Computed values

We ran r²SCAN+rVV10 and r²SCAN on Ba$_2$ZnS$_3$ (space group Pnma, no. 62) and found that its dimensionless Fröhlich coupling strength for electrons is 1.68, its stabilisation energy of the electron polaron is 56 meV, its electron polaron effective mass is 0.66 mₑ, its α$_h$ is 2.52, its binding energy of the hole polaron is 85 meV and its polaron effective mass m$_p$* (holes) is 1.9 mₑ. When Mg$_8$Pt$_2$Ge (space group Immm, no. 71) is calculated with r²SCAN, the wavelength at the reflectance minimum is 580 nm and the minimum reflectance of the dip is 54 %. We ran r²SCAN on Cu$_2$HgGeTe$_2$SSe (space group Cm, no. 8) and found that its a-axis lattice constant is 8.378 Å, its cell length b is 8.433 Å, its c-axis length is 7.031 Å, its density ρ is 6.357 g/cm3, its mean nearest-neighbor separation is 2.430 Å and its ∠(a, c) of the conventional cell is 126.3 deg. We ran r²SCAN+rVV10 on BiInS$_3$ (space group Ama2, no. 40) and found that its Bi 6s orbital occupancy per atom is 1.9, its band center ε_6s − E$_{VBM}$ of occupied Bi states is -9.81 eV, its Bi 6p orbital occupancy per atom is 2.2, its In 5s orbital occupancy per atom is 1.0, its band center ε_5s − E$_{VBM}$ of occupied In states is -6.03 eV and its In 5p orbital occupancy per atom is 1.5. When Y$_2$Bi$_2$O (space group C2/m, no. 12) is calculated with r²SCAN+rVV10, the interband part of Im ε(ω) at a photon energy of 3 eV is 13 and the interband part of Im ε(ω) at a photon energy of 5 eV is 8.2. When AlO (space group Imm2) is calculated with r²SCAN-L, the hole effective mass m$_h$* harmonically averaged over directions is 1.480 mₑ. When wolframite-type scandium orthotantalate (space group P2/c, no. 13) (-1% [100] uniaxial strain) is calculated with r²SCAN, the longest Sc–neighbour distance in the first coordination sphere is 2.172 Å and the mean transverse strain ε$_{trans}$ is 0.400 %. When TiMnFeGa (space group F-43m, no. 216) is calculated with r²SCAN, the average volume per atom is 14 Å3/atom. When Rh$_5$CuZn$_4$ (space group P4/mmm, no. 123) is calculated with r²SCAN, the average volume per atom is 13 Å3/atom. When Ca2MgAg4Ga3 (space group P-4m2) is calculated with r²SCAN, the free-carrier plasma frequency is 5.78 eV, the Fermi velocity v$_F$ (rms) is 7.40 ×10⁵ m/s, the product of resistivity and mean free path is 11.4 ×10⁻¹⁶ Ω m², the plasma frequency along the direction where it is lowest is 5.31 eV, the maximum plasma energy ħω_p is 6.00 eV and the product of resistivity and electron mean free path along the most favourable axis is 10.4 ×10⁻¹⁶ Ω m². When CaScPt$_2$Ga$_4$ (space group Amm2, no. 38) is calculated with r²SCAN (remark: metallic, and in good metals electrons carry most of the heat), the K/G is 2.26, the speed of longitudinal sound waves is 4.38 km/s, the transverse wave speed c$_T$ is 2.31 km/s, the average elastic wave velocity v$_m$ is 2.59 km/s, the θ$_{Debye}$ is 295 K and the minimal lattice thermal conductivity (k$_{min}$) is 0.74 W m-1 K-1. When MgFeTi4O10 (space group Amm2) is calculated with r²SCAN+U, the T$_{ord}$ (mean field) is 51 K and the paramagnetic Curie–Weiss temperature is -42 K. We ran GGA-PBEsol on a (110) slab of LiTiZn$_2$ (space group Fm-3m, no. 225) and found that its surface energy is 1.5 J/m^2. When ZrSi (zirconium monosilicide) (space group Pm-3m, no. 221) is calculated with PET-OMAD-S (machine-learned potential), the relative energy vs. the Cmcm polymorph is 570.7 meV per atom. When a complex of silicon replacing gallium and a zinc-site vacancy in InGaZnO$_4$ (indium gallium zinc oxide) (space group P2/m, no. 10) (ordered alloy phase) is calculated with PBE0, the metastable (+/0) donor level above the valence band is 1.30 eV and the metastable (0/−) acceptor level above the valence band is 1.29 eV. We ran HSE on In on Si's site next to interstitial O in diamond cubic Si (space group Fd-3m) and found that its association energy (isolated defects minus complex) for Fermi level at the valence band maximum is 0.14 eV, its association energy (isolated defects minus complex) for Fermi level in the middle of the gap is -0.19 eV, its association energy (isolated defects minus complex) for Fermi level at the conduction band minimum is -0.19 eV and its association energy (isolated defects minus complex) for neutral pair from neutral constituents is 0.03 eV.